Calculated properties

r2SCAN+rVV10 with HSE06 band edges predicts that F-43m SiC(110) on P4mm PbTiO3(100) has a valence offset (film less substrate) of 1.32 eV and a conduction offset (film less substrate) of 0.69 eV.
r2SCAN+rVV10 with HSE06 band edges predicts that P-AuBr(001) with a tetragonal AgGaS2(101) overlayer has a valence offset (film less substrate) of -0.15 eV and a conduction offset (film less substrate) of -0.38 eV.
r2SCAN+rVV10 with HSE06 band edges gives P63/mmc WS2(0001) on P63/mmc SrIn2P2(0001) a valence offset (film less substrate) of -0.35 eV and a conduction offset (film less substrate) of 0.15 eV.
r2SCAN+rVV10 with HSE06 band edges predicts that tetragonal SnO2(101) with an orthorhombic Li2PdO2(001) overlayer, fit 2 has a valence offset (film less substrate) of 1.34 eV and a conduction offset (film less substrate) of 1.74 eV.